V4O9 (#62) by r2SCAN+U -> cell volume (Z = 4) 604.2 Å³, volume per atom 11.62 Å³
zinc blende cadmium monosulfide (#216) by DFT-PBEsol -> cell volume 197.6 Å³, number of formula units Z 4